Calculated properties

CuAl4 (space group C2/m) was studied in PET-OMAD-S (machine-learned potential), where its unit cell volume equals 149.9 Å³, its number of atoms in the cell equals 10 and its volume per atom equals 14.99 Å³.
Within Stillinger-Weber (force field), Hg3S2Se (space group Cc) is found to have a unit cell volume (24 atoms) of 626.0 Å³.
Sn₃Cs₄S₃ (space group Fmm2, #42) was studied in r2SCAN, where its unit cell volume equals 1657 Å³ and its number of formula units Z equals 4.
Pt2AgGa2 (space group P-3m1) was studied in HISS, where its unit cell volume equals 85.34 Å³ and its number of formula units Z equals 1.
Within LDA, SrCuGe (space group P63/mmc) is found to have a unit cell volume of 132.6 Å³ and a number of formula units Z of 2.
Pt₂Ni₆La₄SiGe₇ (space group I-42m, #121) was studied in r2SCAN+rVV10, where its unit cell volume equals 690.1 Å³ and its number of formula units Z equals 2.
Pb₅SrTe₆ (space group C2/m, #12) was studied in r2SCAN, where its unit cell volume (24 atoms) equals 851.1 Å³.
Within PBE+U, Mn₃Zn₂O₈ (space group C2/m, #12) is found to have a unit cell volume (26 atoms) of 279.8 Å³ and a volume per atom of 10.76 Å³.
CdSiPAs (space group Cc, #9) was studied in PET-OMat-S (machine-learned potential), where its unit cell volume (Z = 4) equals 370.6 Å³.
ZnCdTe₂ (space group R3m, #160) was studied in PBEsol, where its unit cell volume (hexagonal axes) equals 372.7 Å³ and its number of formula units Z equals 3.
L12 GaFe₃ was studied in SevenNet-0 (machine-learned potential), where its unit cell volume equals 48.95 Å³ and its number of formula units Z equals 1.
Within PET-OMat-S+D3(BJ) (machine-learned potential), pyrargyrite (silver orthothioantimonite) is found to have a unit cell volume (hexagonal axes) of 893.4 Å³ and a number of atoms in the cell of 42.
Ir₃PuB₂ (space group P6/mmm, #191) was studied in LDA, where its unit cell volume (6 atoms) equals 77.62 Å³ and its volume per atom equals 12.94 Å³.
La2O3 (space group P-4m2) was studied in PBEsol, where its unit cell volume equals 90.64 Å³ and its number of formula units Z equals 1.
PdSb₂ (palladium diantimonide) (space group Pa-3, #205) was studied in SevenNet-l3i5 (machine-learned potential), where its unit cell volume equals 283.4 Å³ and its number of formula units Z equals 4.
Within r2SCAN, perovskite TaSrNO₂ is found to have a unit cell volume (Z = 4) of 258.9 Å³.